Ti3GaN2 in P63/mmc | MGGAC | DOS near E_F (about ±0.4 eV): 0.468 states/eV per atom
YWN3 in C2/c, 7.5 GPa | MACE-MPA-0+D3(BJ) (machine-learned potential) | average volume per atom: 13 Å^3/atom
CaLaFeSbO6 (1-11) in P1, terminated by O over FeSb, from the bulk band edges | r2SCAN+U | surface electron affinity χ: 2.6 eV
σ-Ta2Al (110) in P42/mnm, terminated by TaAl (out of TaAl2) over Ta2Al2 | DFT (r2SCAN) | work function Φ: 4.3 eV
Al5BN3As3 in P3m1, substitutional O impurity at the N site (site 1 of 3), 1 of 12 replaced | hybrid DFT (HSE06) | DOS near E_F (about ±0.4 eV): 0.080 states/eV per atom
Mn3AsTe4 in I-42m | DFT (PBEsol) (remark: not the ground state) | ΔH_f: 0.2 eV per atom
Bi3Al5O12 in Ia-3d, Bi on Al's site, site 16a at 0 0 0 | hybrid DFT (HSE06) (remark: further charges may be stable) | (2+/0) CTL above the VBM: 1.32 eV | (2+/0) CTL below the CBM: 3.05 eV
RbPr2CuS4 in Cmcm | r2SCAN+rVV10 | energy offset between the first and second valence bands: 0.00 eV
CsTmZnSe3 in Cmcm, evaluated at temperature T = 600 K | r2SCAN+rVV10 | median group velocity of heat-carrying phonons along the direction of highest thermal conductivity: 1.2 km s⁻¹ | median lifetime of phonons carrying heat along the best-conducting direction: 4.4 ps
La4Ge3 in I-43d | hybrid DFT (HSE06) | net spin moment: 0.0 μB per atom
NaIn2VF6 in R-3m | r2SCAN with spin–orbit coupling | vanadium orbital moment m_orb for the [−1 1 0.97] spin direction: -0.040 μ_B | vanadium orbital moment m_orb for the [−1 1 −0.49] spin direction: -0.042 μ_B
RbAuF4 in I4/mcm, holes | HSE06 with spin–orbit coupling (remark: The holes are so heavy that they may hop rather than move in bands, which the calculation assumes) | S (600 K, doping 1e+18 cm⁻³): 838 uV/K | S (600 K, doping 1e+19 cm⁻³): 639 uV/K | S (600 K, doping 1e+20 cm⁻³): 440 uV/K | S (600 K, doping 1e+21 cm⁻³): 238 uV/K
Rb2CaGeI6 in Fm-3m | r2SCAN+rVV10 shifted to the HSE06 gap | lowest photon energy with direct absorption coefficient α_dir ≥ 10 μm⁻¹: 3.61 eV | absorption coefficient at 589 nm from direct transitions: 0.00 per μm | ideal solar cell efficiency η (thickness L = 0.5 μm, direct absorption): 1.8 %
Hf4NiP in P4/mcc | DFT (r2SCAN) | ΔH_f: -0.7 eV per atom
KPdBrF2 in Cmcm | DFT (r2SCAN) | Pd 4d PDOS at E_F (states/eV/Pd atom): 0.63 | Br 4p PDOS at E_F (states/eV/Br atom): 0.35 | F 2p PDOS at E_F (states/eV/F atom): 0.053
K4HfSb2F14 in P-1 | DFT (r2SCAN) | convex hull distance ΔE_hull: 0.0 meV/atom | crystal binding energy relative to isolated atoms: 4.45 eV per atom | crystallographic density D_x: 4.09 g/cm3 | SOC-corrected formation energy: -3.153 eV per atom
Ag5BiCl12 in P-1 | r2SCAN+rVV10 | ⟨q_Bader⟩(Ag): 0.80 e | ⟨q_Bader⟩(Bi): 1.74 e | ⟨q_Bader⟩(Cl): -0.48 e
Rb2AlH5 in P4/mmm | r2SCAN shifted to the HSE06 gap | lowest photon energy with direct absorption coefficient α_dir ≥ 1 μm⁻¹: 4.24 eV | theoretical optical absorption onset relative to E_g: 1.00 eV | lowest photon energy with direct absorption coefficient α_dir ≥ 10 μm⁻¹: 4.59 eV | absorption coefficient at 589 nm from direct transitions: 0.00 per μm | ideal solar cell efficiency η (thickness L = 0.5 μm, direct absorption): 0.0 %
Cu2VO3(AsO4) in Cm | DFT (r2SCAN) | nearest-neighbour bond length d(V–O): 1.66 angstrom | nearest-neighbour bond length d(As–O): 1.68 angstrom | nearest-neighbour bond length d(Cu–O): 1.86 angstrom
Y2Pd6B in R-3m | DFT (r2SCAN) | Y 4d PDOS at E_F (states/eV/Y atom): 0.18 | Pd 4d PDOS at E_F (states/eV/Pd atom): 0.15 | B 2p PDOS at E_F (states/eV/B atom): 0.47
Rb3Ag2SnCl9 in P-3m1 | r2SCAN+rVV10 | number of electrons in occupied 4p states per Rb atom: 6.0 | Rb 4p-band center vs. E_F (occupied states): -10.43 eV | number of electrons in occupied 4d states per Ag atom: 9.8 | Ag 4d-band center vs. E_F (occupied states): -2.66 eV | number of electrons in occupied 5s states per Sn atom: 1.1 | Sn 5s-band center vs. E_F (occupied states): -9.37 eV
Sr2Bi2O5 in Pnma | MS2 | ΔH_f: -2.0 eV per atom
PbSn3Se4 in Cmmm | optB88-vdW | average volume per atom: 29 Å^3/atom
chalcopyrite BeSiN2 in I-42d, substitutional vanadium impurity at the Be site | r2SCAN with HSE06 band edges | (3+/2+) CTL above the VBM: 0.74 eV | (3+/2+) CTL below the CBM: 4.13 eV | (2+/+) CTL above the VBM: 1.77 eV | (2+/+) CTL below the CBM: 3.10 eV | (+/0) CTL above the VBM: 4.09 eV | (+/0) CTL below the CBM: 0.78 eV
4H-AlN in P63mc, substitutional Co impurity at the Al site, Wyckoff 2b, x = 1/3, y = 2/3, z = 0.25, at the chemical potential limit most favourable to the defect | r2SCAN with HSE06 band edges | E_f(q = +1, E_F = E_VBM): 1.21 eV | E_f(q = 0, E_F = E_VBM): 2.51 eV | E_f(q = -1, E_F = E_VBM): 5.13 eV | E_f(q = -2, E_F = E_VBM): 10.58 eV
RbCuS in Cmcm | MS-PBEl | ΔH_f: -0.7 eV per atom
MgIn4Ga4 in I4/mmm | DFT (r2SCAN) | ⟨ε_2^inter⟩ (800–2500 nm): 98
NaLi2CoF6 in P1 | hybrid DFT (HSE06) | max abs(m) in Co atomic spheres: 3.19 μ_B | max abs(m) in F atomic spheres: 0.13 μ_B
MgMn2Rh3 in P4/mmm | MS1 | theoretical band gap: 0.0 eV
CrRh5Pt6 in Immm | DFT (r2SCAN) | plasma energy: 5.73 eV | Fermi velocity v_F (rms): 3.84 ×10⁵ m/s | bulk resistivity × electron mean free path: 6.52 ×10⁻¹⁶ Ω m² | ω_p,min: 5.57 eV | maximum Drude plasma frequency: 5.84 eV | ρλ product along the best axis: 6.29 ×10⁻¹⁶ Ω m²
SrMgCd2O4 in Pmn21 | DFT (r2SCAN) | ε(0): 8
tetragonal BiOBr in P4/nmm, (001) biaxial strain, ε = -4.5% | HSE06+D3 | a-axis length: 3.721 angstrom | c: 8.993 angstrom | crystallographic density D_x: 8.130 g/cm3 | average distance from each atom to its closest neighbor: 2.556 angstrom | min. O–1NN distance: 2.275 angstrom | longest O bond length in the first coordination shell: 2.275 angstrom; vs measured: unstrained BiOBr (P4/nmm): density 8.08 g/cm³ (288 K); unstrained BiOBr (tetragonal, P4/nmm): a = 3.915, c = 8.076 Å